DFT results

We ran r²SCAN+rVV10 on a (110) slab of Be2GeS4 (I-4) and found that its specific surface energy is 0.88 J m-2.
We ran r²SCAN+rVV10 on a (101) slab of La31YCTe23 (P1) and found that its specific surface energy is 0.97 J m-2.